Computed values

r2SCAN gives Ta₄GaSi in P4/mcc, No. 124 a L* value of 78, an a* of -1, a color parameter b* of 2 and a CIELAB chroma of 2.
r2SCAN predicts that Sc5ZnGa4 in P4/mmm has a L* value of 80, an a* of 0.00, a color parameter b* of 3 and a CIELAB chroma of 3.
r2SCAN predicts that Ca5Cu2Zn in I4/mcm has a L* value of 88, an a* of -1, a color parameter b* of 4 and a CIELAB chroma of 4.
r2SCAN predicts that Ca₃Cu₄Zn₂ in C2/m, No. 12 has a L* value of 86, an a* of -1, a color parameter b* of 6 and a CIELAB chroma of 6.
r2SCAN gives LaPtZnAl2 in P4/nmm a L* value of 79, an a* of 0.00, a color parameter b* of 5 and a CIELAB chroma of 5.
r2SCAN gives YbNiIr in Imma a L* value of 82, an a* of 3, a color parameter b* of 7 and a CIELAB chroma of 8.
r2SCAN predicts that Ir₃PtB₃ in R-3, No. 148 has a L* value of 78, an a* of 1, a color parameter b* of 7 and a CIELAB chroma of 7.
r2SCAN predicts that Ba2RhPd3Ge4 in P-4m2 has a L* value of 79, an a* of -2, a color parameter b* of 13 and a CIELAB chroma of 14.
r2SCAN predicts that LaRu₂Al₃ in Cmcm, No. 63 has a L* value of 77, an a* of 2, a color parameter b* of 8 and a CIELAB chroma of 8.
r2SCAN gives Ca2NiCu4Ga3 in P-4m2 a L* value of 87, an a* of 0.00, a color parameter b* of 5 and a CIELAB chroma of 5.
r2SCAN predicts that NbRh₃Zn₂ in Cmmm, No. 65 has a L* value of 76, an a* of -1, a color parameter b* of -3 and a CIELAB chroma of 3.
r2SCAN predicts that TiTaAlC in P-3m1, No. 164 has a L* value of 72, an a* of 5, a color parameter b* of 0.00 and a CIELAB chroma of 5.
r2SCAN gives Au3Al2 in Pnma a L* value of 86, an a* of 0.00, a color parameter b* of 1 and a CIELAB chroma of 1.
r2SCAN gives Mn₂Ni₄GaAl in P4/mmm, No. 123 a L* value of 74, an a* of -3, a color parameter b* of 3 and a CIELAB chroma of 4.
r2SCAN predicts that Y₂Si in Cmcm, No. 63 has a L* value of 78, an a* of -5, a color parameter b* of 4 and a CIELAB chroma of 7.
r2SCAN predicts that La₂Pd₃Si₅ in Ibam, No. 72 has a L* value of 76, an a* of 0.00, a color parameter b* of 2 and a CIELAB chroma of 2.
r2SCAN predicts that LaNi₂Zn₂ in I4/mmm, No. 139 has a L* value of 82, an a* of 0.00, a color parameter b* of -2 and a CIELAB chroma of 2.
r2SCAN gives Cu5Zn in C2/m a L* value of 88, an a* of 5, a color parameter b* of 12 and a CIELAB chroma of 13.
r2SCAN gives Y4AuZn2Al in R-3m a L* value of 76, an a* of 0.00, a color parameter b* of -1 and a CIELAB chroma of 1.
r2SCAN predicts that Nb₅PdPt₄ in P4/mmm, No. 123 has a L* value of 83, an a* of 0.00, a color parameter b* of 7 and a CIELAB chroma of 7.
r2SCAN+rVV10 gives SrPtAuBi2 in P21/m a L* value of 74, an a* of 3, a color parameter b* of 0.00 and a CIELAB chroma of 3.
r2SCAN predicts that Y₈CSe₃S₃ in R-3m, No. 166 has a L* value of 68, an a* of 15, a color parameter b* of 14 and a CIELAB chroma of 21.
r2SCAN+rVV10 gives FrHgAs in P6₃/mmc, No. 194 a L* value of 63, an a* of 1, a color parameter b* of -8 and a CIELAB chroma of 8.
r2SCAN predicts that MgRh₄ in I4/m, No. 87 has a L* value of 89, an a* of 0.00, a color parameter b* of 2 and a CIELAB chroma of 2.